When Cs2PtPo2 (Immm) is calculated with r²SCAN+rVV10, the average atomic basin volume of cesium from Bader analysis is 39.8 Å3, the average atomic basin volume of platinum from Bader analysis is 30.2 Å3 and the average atomic basin volume of polonium from Bader analysis is 44.8 Å3.